With PBEsol, we obtain for a (0001)-cut slab of Ti-W compound Ti2W3 (~9 Å slab cut parallel to {111} of the cubic parent structure, with Ge occupying the outermost Ti sites) a mean density of states in a window of roughly ±0.2 eV centred on EF of 0.893 states/eV per atom.

With r2SCAN+U, we obtain for the actinium neptunium fluoride AcNp2F11 (space group Ibam) a shortest Np–F bond length of 2.19 Å and a shortest Ac–F bond length of 2.51 Å.

With LDA, we obtain for Hg4Se3Te (space group R3m) a min. optical phonon freq. at Γ (imag. as negative) of 17.13 cm⁻¹.

Calculations on recoil-free γ-ray resonance absorption by antimony-121 in LaSbS3 (space group Pnma) with r2SCAN yield a δ(Sb) relative to InSb of -6.21 mm/s, a Mössbauer quadrupole coupling of antimony of 10.85 mm/s, a principal component of the electric field gradient at the antimony site of -24.7 ×10²¹ V/m² and an asymmetry parameter η of the Sb EFG tensor of 0.11.

Calculations on the Ti-V-Mn compound TiV6Mn2 (space group C2/m) with r2SCAN yield a Mn quadrupolar coupling constant CQ (absolute value) of 8.22 MHz and a highest-frequency Mn NQR line of 2.30 MHz.

With r2SCAN, we obtain for CaMgO2 (space group P2/m) a formation energy per atom of -3.00 eV per atom.

Calculations on SrHfSi2O7 (space group P21/c) with HSE06 yield a theoretical band gap of 6.85 eV.

Calculations on S2BrCl (space group P1) with r2SCAN+rVV10 yield an effective mass of electrons of 2.00 m_e.

Calculations on the Fe-In compound FeIn2 (space group Fddd) with WC (remark: not the ground state) yield a total magnetic moment per atom of 0.60 μ_B/atom.

With MACE-MPA-0+D3(BJ) (machine-learned potential), we obtain for Ca2Zn3S4Se (space group I-4m2) a volume of 24.0 Å3/atom.

With r2SCAN+rVV10, we obtain for the lanthanum gold bromide La4AuBr5 (space group C2/m) a theoretical band gap of 0.00 eV.

Calculations on trivanadium silicide on top of cadmium sulfide (0001) with r2SCAN yield a γ_int of 0.230 J m⁻².

With r2SCAN, we obtain for the Y-Ag-Zn compound Y6Ag2Zn (space group Immm) a hyperbolic spectral bandwidth Δ(ħω) of 0.00 eV and a mean interband ε″ (800–2500 nm) of 37.

Calculations on the Ba-Au-Al compound BaAuAl2 (space group Cmcm) with PBEsol + spin-orbit coupling yield an rms Fermi velocity √⟨v_F²⟩ of 0.56 ×10⁶ m/s, a logarithmic moment ωln of the Eliashberg function of 14 meV, a root-mean-square phonon energy ħω_2 weighted by electron–phonon coupling of 19 meV, a product λ⟨ω²⟩ of electron-phonon coupling strength and mean-square phonon energy of 130 meV², a median phonon energy weighted by α²F(ω)/ω of 17 meV and a ħω_max of 41 meV.

With r2SCAN, we obtain for the hafnium zinc nitride Hf2ZnN (space group Cmcm) a work of adhesion to the (001) face of MgO calculated with the r²SCAN meta-GGA of 1.13 J m⁻².

With r2SCAN+rVV10, we obtain for XeF2 (space group I4/mmm) an elastic stiffness C11 of 23.0 GPa, an elastic stiffness C12 of 11.9 GPa, an elastic stiffness C13 of 10.6 GPa, an elastic stiffness C33 of 53.7 GPa, an elastic stiffness C44 of 11.7 GPa and an elastic stiffness C66 of 11.2 GPa.

Calculations on a crystalline TaTi gate on alumina with r2SCAN with HSE06 band edges (remark: a learned potential made the glass; doubtful) yield a hole Schottky barrier of 4.397 eV.

With r2SCAN, we obtain for AgCu2SbSe4 (space group I-42m) (remark: without LO-TO splitting) a highest phonon wavenumber at q = 0 (without LO–TO splitting) of 216 cm⁻¹.

With r2SCAN, we obtain for a neutral vacancy on the O sublattice (3-fold site) in nickel vanadium oxide NiVO4 (space group C2/c) (36-atom cell, chemical potentials of the pure elements) (remark: doubtful: it includes the strain energy of another functional's geometry) a ΔEf of 0.56 eV.

With r2SCAN+rVV10, we obtain for PaS2Cl (space group Cmcm) a c-axis hole effective mass of 0.20 m_e, a hole effective mass along a of 0.50 m_e and a hole effective mass along the b axis of 2.6 m_e.

With PET-MAD-S 1.6 (machine-learned potential), we obtain for the Ta-Ag-Cu compound TaAgCu2 (space group Fm-3m) a min. optical phonon freq. at Γ (imag. as negative) of 147.9 cm⁻¹.

With r2SCAN+rVV10, we obtain for SnSi2Te6 (space group C2/c) an effective mass of electrons of 0.33 m_e.

With rVV10, we obtain for the tantalum tungsten molybdenum sulfide TaWMo2S8 (space group P3m1) a formation energy per atom of -0.99 eV per atom.

With r2SCAN, we obtain for the lanthanum scandium ruthenium oxide LaScRu2O6 (space group R3) a mean density of states in a window of roughly ±0.2 eV centred on EF of 0.415 states/eV per atom, a spin polarization P close to the Fermi level of -99.82 % and a maximum spin magnetic moment on a single atom of 0.821 μ_B.

With r2SCAN, we obtain for TbBi2O4Br (space group P4/mmm) (temperature: 600 K) a frequency ω at which the normalized cumulative κL reaches 50% of 53 cm⁻¹ and a frequency ω at which the normalized cumulative κL reaches 90% of 313 cm⁻¹.

With r2SCAN, we obtain for the Mg-Ni-Ag compound Mg8NiAg2 (space group C2/m) a Re(ε) at 633 nm of -21 and an imaginary permittivity ε″ at 633 nm of 23.

With r2SCAN, we obtain for the platinum zirconium germanide Pt2ZrGe (space group Cmcm) a theoretical band-gap energy (incl. SOC) of 0.00 eV.

With AFQMC on cohesion (against r2SCAN), we obtain for chalcopyrite CuGaS2 (space group I-42d) an AFQMC correction to the cohesive energy of 0.05 eV per atom.

With r2SCAN+U+rVV10, we obtain for the tungsten molybdenum bromide WMo2Br12 (space group P-31m) a formation energy relative to the convex hull of 2 meV/atom and a theoretical density of 5.04 g cm⁻³.

With r2SCAN+U shifted to the HSE06 gap, we obtain for the sodium chromium fluoride NaCrF4 (space group P21/c) a direct absorption onset at α = 1 μm⁻¹ of 5.73 eV, a theoretical absorption onset relative to the band gap of 0.41 eV, a direct absorption onset at α = 10 μm⁻¹ of 6.96 eV, a direct optical absorption coefficient α at λ = 589 nm of 0.00 per μm and an ideal solar cell efficiency η (thickness L = 0.5 μm, direct absorption) of 0.0 %.

Calculations on NaSbP2S6 (space group P21/c) with HSE06 yield a theoretical minimum direct band gap of 2.91 eV, a theoretical band-gap energy (incl. SOC) of 2.74 eV and a theoretical direct band gap with SOC of 2.85 eV.

With r2SCAN+rVV10, we obtain for Tl2GeAs2Te6 (space group P-3) a solar absorptance at zero transmittance of 59 %, a VLT (10 nm film) of 30 %, a hyperbolic spectral bandwidth Δ(ħω) of 0.00 eV and a mean interband ε″ (800–2500 nm) of 13.